Simulation summary

intermetallic Nb2MoZn6 (R-3m, no. 166) | r²SCAN | net moment per formula unit: 0.00 μB